DFT results

| Formula | Symmetry | System | Functional | O adsorption energy (BEEF-vdW) [eV] |
|---|---|---|---|---|
| MnCoPt₂ (0 0 1) | No. 10 | slab: large | BEEF-vdW, on RPBE's structures | -0.11 |